Calculated properties

Compound, Symmetry, System, Functional, Largest on-site spin moment [μB]
Ba2MnZn2As2O2, I4/mmm, spins alternating (110) planes, HSE06, 4.442